Calculated properties

| Formula | Symmetry | Functional | Result |
|---|---|---|---|
| WSSe/PtTeSe bilayer | - | r²SCAN+rVV10 | binding energy 16.2 meV/Å²; spacing 3.49 Å; interface dipole -0.143 eV |
| ordered CoSb0.5As0.5 | Pmmn | r²SCAN | field gradient Vzz (Co) 0.67 ×10²¹ V/m²; field gradient's asymmetry (Co) 0.76; quadrupole coupling size (Co) 6.79 MHz; highest NQR line (Co) 1.37 MHz; field gradient Vzz (Sb) 12.6 ×10²¹ V/m²; field gradient's asymmetry (Sb) 0.31 |
| BeHgZn2Te4 | I-4 | r²SCAN | calculated widest gap near the Fermi level 1.507 eV; calculated gap between filled and empty levels 1.507 eV |
| La2Cu3AuGe4 | P-4m2 | r²SCAN | electrons per atom (filled shells, La 5d) 2.3; band centre from the Fermi level (filled shells, La 5d) -2.73 eV; electrons per atom (filled shells, La 4f) 0.2; band centre from the Fermi level (filled shells, La 4f) -1.89 eV; electrons per atom (filled shells, Cu 3d) 9.7; band centre from the Fermi level (filled shells, Cu 3d) -3.43 eV |